{"formula": "Pd3As2Se4", "sg": "Pbca, orthorhombic", "xc": "GGA-PBEsol", "volume of the conventional unit cell [Å³]": 681.8, "number of formula units Z": 4}
{"formula": "In3P2Sb", "sg": "P3m1, trigonal", "xc": "PET-OMAD-S+D3(BJ) (machine-learned potential)", "volume of the conventional unit cell [Å³]": 163.9, "number of formula units Z": 1, "volume per atom [Å³]": 27.32}
{"formula": "KClO3 phase I", "xc": "HSE", "volume of the conventional unit cell (Z = 2) [Å³]": 181.4}
{"formula": "CaCuN", "sg": "P4/mmm", "xc": "r²SCAN", "volume of the conventional unit cell [Å³]": 45.87, "number of atoms in the cell": 3}
{"formula": "NbO(SeO3)F", "sg": "P21/c, monoclinic", "xc": "r2SCAN+rVV10", "volume of the conventional unit cell (28 atoms) [Å³]": 394.8}
{"formula": "SrCaPt8B2", "sg": "P6/mmm", "xc": "r²SCAN", "volume of the conventional unit cell (12 atoms) [Å³]": 197.3}
{"formula": "La6Cu5Al", "sg": "Cmmm", "xc": "r²SCAN", "volume of the conventional unit cell [Å³]": 592.8, "number of atoms in the cell": 24, "volume per atom [Å³]": 24.70}
{"formula": "NaTiIr2", "sg": "Fm-3m, cubic", "xc": "r²SCAN", "volume of the conventional unit cell (Z = 4) [Å³]": 237.3}